Co₄FeGe [#12]
functional: SevenNet-l3i5 (machine-learned potential)
unit cell volume (12 atoms): 136.5 Å³
volume per atom: 11.37 Å³

FeB4 [Pnnm]
functional: r²SCAN
cell volume V (Z = 2): 71.18 Å³
volume per atom: 7.118 Å³

Fe6CoPt [P4/mmm]
functional: r²SCAN
conventional cell volume: 98.01 Å³
number of atoms in the cell: 8

hexagonal WSi2 [P6422]
functional: r²SCAN
conventional cell volume: 120.6 Å³
number of formula units Z: 3

Hf₂Te₈TiW [#12]
functional: rev-vdW-DF2
conventional cell volume: 658.5 Å³
number of atoms in the cell: 24
volume per atom: 27.44 Å³

As₆Mg₄Rh₇ [#229]
functional: r²SCAN
cell volume: 528.4 Å³
number of atoms in the cell: 34

Ge₂H₆Zn [#14]
functional: PET-OMAD-S+D3(BJ) (machine-learned potential)
volume of the conventional unit cell: 207.1 Å³
number of atoms in the cell: 18

HfO₄Sn [#115]
functional: AM05
cell volume: 67.56 Å³
number of atoms in the cell: 6

Al₇Nb₅Ta [#160]
functional: SevenNet-l3i5 (machine-learned potential)
cell volume V (hexagonal axes, 39 atoms): 645.7 Å³
volume per atom: 16.56 Å³

MgRhRuSc [#216]
functional: PBE
unit cell volume (Z = 4): 254.7 Å³

β-Zn2P2O7 [C2/m]
functional: HSE06
cell volume: 239.1 Å³
number of formula units Z: 2

Al₂SSi [#122]
functional: r²SCAN
unit-cell volume: 345.1 Å³
number of formula units Z: 4